formula; symmetry; functional; result
Pt2Zr6C; P2_1/c, No. 14; r2SCAN meta-GGA; "mean Bader basin volume (Zr) 17.3 Å³; mean Bader basin volume (Pt) 30.7 Å³; mean Bader basin volume (C) 14.8 Å³"
ZrCs2I2Br4; I4/mmm, No. 139; r²SCAN+rVV10; "mean Bader basin volume (Cs) 38.7 Å³; mean Bader basin volume (Zr) 13.1 Å³; mean Bader basin volume (I) 47.6 Å³; mean Bader basin volume (Br) 39.0 Å³"